Formula; Symmetry; Method; Result
Hg2 S1 Se1; P3m1; r2SCAN+rVV10; "volume of the unit cell 109.1 Å³; number of formula units Z 1; volume per atom 27.28 Å³"
Cu1 Ge2 N1 Zr1; P4/mmm; PET-OMAD-S (machine-learned potential); "volume of the unit cell 77.86 Å³; number of atoms in the cell 5"